First-principles data

| Crystal | Symmetry | Theory | Result |
|---|---|---|---|
| Ba3NbTi2O9 | P4/mmm | PBE | cell volume V 200.7 Å³; number of atoms in the cell 15; volume per atom 13.38 Å³ |
| ferroelectric orthorhombic zirconia | - | SevenNet-l3i5 (machine-learned potential) | volume of the unit cell 141.7 Å³; number of formula units Z 4 |
| Ti2NbSnS8 | P2/m | r2SCAN+D3(BJ) | unit cell volume 242.7 Å³; number of atoms in the cell 12 |
| EuCoIrAs2 | I-4m2 | r²SCAN | cell volume 186.1 Å³; number of atoms in the cell 10 |
| Cd3ZnSeTe3 | P3m1 | PET-OMat-S (machine-learned potential) | cell volume 263.9 Å³; number of atoms in the cell 8 |
| Al2Se2Te | R3m | optB88-vdW | volume of the unit cell (hexagonal axes, Z = 3) 364.9 Å³; volume per atom 24.32 Å³ |
| Ca4Pt | Pm-3m | r²SCAN | unit cell volume 181.3 Å³; number of formula units Z 1 |
| MgSn2 | R-3m | PBEsol | unit cell volume (hexagonal axes, Z = 3) 243.3 Å³ |
| MgHg5Se4Te2 | P3m1 | PBEsol | volume of the conventional unit cell 363.9 Å³; number of formula units Z 1; volume per atom 30.32 Å³ |
| NiCu4Sn | Pmmn | r²SCAN | unit cell volume 154.3 Å³; number of atoms in the cell 12 |
| Cs2Li2SeTe | P4mm | vdW-DF | unit cell volume 203.5 Å³; number of atoms in the cell 6 |
| TlAg15Mg8Ge8Se32 | P-4 | HSE06 | unit cell volume (Z = 1) 1695 Å³ |